According to r²SCAN+rVV10, Na2Ta3N4 (P-3m1, trigonal) has a unit-cell volume of 117.0 Å³, a number of atoms in the cell of 9 and a volume per atom of 13.00 Å³.

At the r²SCAN+U level, Fe2TiO6 (P312) shows a unit-cell volume of 89.28 Å³ and a number of atoms in the cell of 9.

At the HSE06 level, antiperovskite Ca3SnO (Pm-3m, cubic) shows a unit-cell volume (Z = 1) of 112.8 Å³.

According to r²SCAN, Pd5ZnSe (P4/mmm) has a unit cell volume of 109.5 Å³, a number of atoms in the cell of 7 and a volume per atom of 15.64 Å³.